First-principles data

crystal; space group; theory; conventional cell volume [Å³]; number of formula units Z
FePTe4; C2/m, No. 12; r2SCAN+rVV10; 298.1; 2